compound & space group & system & functional & remark & result \\
\hline
C18H16N2 & P-1 & - & DFT-HSE06 & - & calculated least direct gap 3.09 eV; calculated band gap with spin-orbit coupling 2.88 eV \\
Ca6O8Ti & Fm-3m, No. 225 & - & GW (G0W0@r²SCAN) & - & calculated least direct gap 6.07 eV; quasiparticle weight at valence top 0.76; quasiparticle weight at conduction bottom 0.77 \\
CeCoK2O4 & I-4, No. 82 & - & DFT-HSE06 & - & calculated least direct gap 2.84 eV \\
K3SrPu2O9 & Cm & - & r²SCAN+U & - & calculated least direct gap 1.23 eV; calculated band gap with spin-orbit coupling 0.89 eV \\
Cs2Si4Sr & P213, No. 198 & - & DFT-HSE06 & - & calculated least direct gap 2.39 eV; calculated band gap with spin-orbit coupling 2.35 eV \\
CdF4RbTl & I4mm, No. 107 & - & DFT-r2SCAN & - & calculated least direct gap 4.53 eV; calculated band gap with spin-orbit coupling 4.28 eV \\
O19Os4Sr7 & C2/m, No. 12 & - & DFT-HSE06 & - & calculated least direct gap 0.44 eV \\
As2GeMn & I-42d, No. 122 & r²SCAN-relaxed geometry & G0W0@r²SCAN & - & calculated least direct gap 1.85 eV \\
Ba5O11Ta2 & C2/c, No. 15 & - & DFT-r2SCAN & - & calculated least direct gap 3.58 eV; calculated band gap with spin-orbit coupling 3.52 eV \\
Ba3F2O5Tm2 & I4/mmm, No. 139 & - & DFT-r2SCAN & 4f levels left out & calculated least direct gap 4.31 eV \\
Ag2AsInTe4 & I-4, No. 82 & - & DFT-HSE06 & - & calculated least direct gap 1.33 eV; calculated band gap with spin-orbit coupling 0.92 eV; calculated least direct gap with spin-orbit coupling 1.25 eV \\
Cl6HgRbSb & P312, No. 149 & - & DFT-HSE06 & - & calculated least direct gap 3.71 eV; calculated band gap with spin-orbit coupling 3.40 eV; calculated least direct gap with spin-orbit coupling 3.70 eV \\
O13P3W2 & P-1, No. 2 & - & DFT-HSE06 & - & calculated least direct gap 0.95 eV \\
CsLaS4Si & P21/m, No. 11 & - & DFT-HSE06 & - & calculated least direct gap 3.80 eV; calculated band gap with spin-orbit coupling 3.75 eV \\
Cl4Dy6H8O3 & P3m1, No. 156 & - & DFT-HSE06 & 4f levels left out & calculated least direct gap 2.91 eV \\
Ru4O3F9 & P1 & - & DFT-r2SCAN & - & calculated least direct gap 0.42 eV \\